SrIrO3 in R-3c / DFT-r2SCAN / Curie temperature T_C 277 K / mean-field ordering temperature 433 K / Curie–Weiss temperature 433 K / energy width of the spin-wave spectrum 629 meV